Computed values

compound  symmetry  theory  bare intraband plasma frequency ħω_p [eV]  smallest eigenvalue of the unscreened plasma frequency tensor [eV]  lowest volume plasmon energy E$_p$ [eV]  solar-weighted absorptance of an optically thick sample [%]  fraction of daylight transmitted by a 10-nm-thick film [%]  width of the energy range where the principal components of Re ε differ in sign [eV]
CeAg2Ge2 (cerium silver germanide)  I4/mmm  DFT-r2SCAN  3.79  3.46  13.51  46  29  0.00